Formula, Space group, System, Functional, Remark, Result, observed
Ga4SnSb2Te, I-42m, at 2 GPa, r2SCAN+rVV10+SOC, -, volume 27.9 Å3/atom, -
K3ScNp2O9, No. 164, -, DFT-r2SCAN, -, energy above the convex hull 12 meV/atom; cohesion energy 5.69 eV per atom; ρ 5.95 g/cm3; formation enthalpy with spin-orbit coupling -2.999 eV per atom, -
Cs2SrRuO6, No. 225, -, PET-OMat-S (machine-learned potential), -, "longitudinal sound speed in the polycrystalline material 4.697 km/s; speed of sound (shear waves, polycrystal) 2.610 km/s; θD from elastic constants 334.6 K", -
ZrH2 (112) [I4/mmm]/HfO2 (001) [Pbca] interface, -, -, r2SCAN+rVV10 with HSE06 band edges, this method failed a lab check: a barrier's change between two metals on one substrate, electron Schottky barrier 1.04 eV; hole Schottky barrier 4.97 eV, -
LuScTe2BrCl, No. 25, (001) in-plane biaxial strain of +1.5%, PET-OMAD-S+D3(BJ) (machine-learned potential), -, "E(ε) − E(0) 3.808 meV/atom; average in-plane normal stress (+ tensile, − compressive) 1.384 GPa", -
Mn15O20Br6, No. 225, -, r2SCAN+U, -, average second-order on-site IFC of Mn atoms 303 N/m; average second-order on-site IFC of O atoms 226 N/m; average second-order on-site IFC of Br atoms 66 N/m, -
Li2V6O13, No. 12, -, r2SCAN+U, -, interband ε2 at 0.5 eV 1.7; interband ε2 at 0.75 eV 2.7; interband ε2 at 1 eV 4.4; interband ε2 at 1.25 eV 4.3; interband ε2 at 1.5 eV 2.5; interband ε2 at 2 eV 2.2, -
Co2B, No. 140, -, DFT-r2SCAN, "metallic, and in good metals electrons carry most of the heat", "κe at 300 K (Wiedemann–Franz, PBEsol) 49 W/(m·K); K/G 2.10; speed of longitudinal sound waves 7.43 km/s; vt 4.01 km/s; mean sound velocity vm 4.47 km/s; θD 650 K; minimum lattice thermal conductivity 2.0 W/(m·K)", -
Ag2BeSiSe4, No. 82, -, DFT-HSE06, -, calculated energy band gap 2.44 eV, -
4Ha-NbSe2, -, "Al substituting for Nb (site 3 of 3), site fraction 1/12", HSE06+D3(BJ), -, energy of substitution 2.47 eV, -
amorphous hafnium lanthanum magnesium oxide (Hf0.54La0.28Mg0.18O1.68), -, -, r2SCAN+rVV10, a learned potential made the glass, mass density 7.682 g/cm3; elastic modulus (E) 114.405 GPa; mean cation coordination number 6.216; average bond distance 2.224 Å; formation energy E_f -3.635 eV per atom, -
Li6NBrCl2, No. 12, -, DFT-r2SCAN, -, density of states effective mass for electrons 0.44 m_e; effective density of states for electrons at T = 300 K 7.3e+18 per cm³; splitting between the lowest and second-lowest conduction bands 0.38 eV; effective mass of a hole (m*h) 6.0 m_e; hole DOS effective mass 14 m_e; effective valence band density of states (300 K) 1.3e+21 per cm³, -
NaGeP, No. 186, -, DFT-r2SCAN, -, direction-averaged hole mass mh (harmonic mean) 0.440 m_e, -
TlOsTaO6, No. 8, -, DFT-r2SCAN, -, energy above the convex hull 37 meV/atom; cohesion energy 5.75 eV per atom; ρ 8.12 g/cm3; formation enthalpy with spin-orbit coupling -1.822 eV per atom, -
(100) Cd2Cr3IrS8 surface, No. 212, -, DFT-r2SCAN, -, surface energy γ 0.87 J/m2, -
Y3Mg3CuZn2, P-62m, -, DFT-r2SCAN, -, stiffness coefficient c11 95.7 GPa; stiffness coefficient c12 33.5 GPa; stiffness coefficient c13 52.6 GPa; stiffness coefficient c33 76.2 GPa; stiffness coefficient c44 53.6 GPa, -
RbNaOsO4, No. 82, -, DFT-r2SCAN, -, energy above the convex hull 95 meV/atom; cohesion energy 4.50 eV per atom; ρ 4.10 g/cm3; formation enthalpy with spin-orbit coupling -1.457 eV per atom, -
Co5Ga3, No. 65, -, DFT-r2SCAN, -, σ_abs/V for a small spherical nanoparticle in water at λ = 400–700 nm 21 μm²/μm³; σ_abs/V for a small spherical nanoparticle in water at λ = 700–1350 nm 5.2 μm²/μm³, -
Gd2S3-type Y2O3, -, (001) in-plane biaxial strain of +0.8%, DFT-HSE06, -, calculated energy band gap 4.28 eV, unstrained Y2O3 (Ia-3): band gap 5.6 eV (approximate value)
(10-10) Zr6RuIn surface, No. 148, 9.3 Å thin film, GAM, -, calculated energy band gap 0.00 eV, -
La2PSe, No. 166, -, DFT-r2SCAN, -, phonon-limited basal-plane resistivity at 300 K 20.11 μΩ·cm; phonon contribution to the c-axis resistivity at 300 K 23.80 μΩ·cm; electron-phonon coupling constant λ 0.255; mean free path of electrons at 300 K 9.852 nm, -
CeHo3S6, No. 11, -, DFT-r2SCAN, 4f levels left out, energy above the convex hull 0.0 meV/atom; ρ 5.84 g/cm3; net magnetic moment excluding Ho 4f moments 1 μB per formula unit, -
Tl2BaO4, Fd-3m, -, DFT-HSE06, -, calculated direct gap Eg^dir 1.94 eV; calculated E_gap with SO coupling 1.83 eV; calculated min. direct gap (incl. SOC) 1.94 eV, -
(100) Y3ScAl4 surface, No. 123, "top layer 4 Al, then Y3Sc and, on the other side, top layer Y3Sc, then 4 Al", DFT-r2SCAN, -, average surface energy 1.49 J/m2; average isotropic surface stress (positive = tensile) 1.1 N/m, -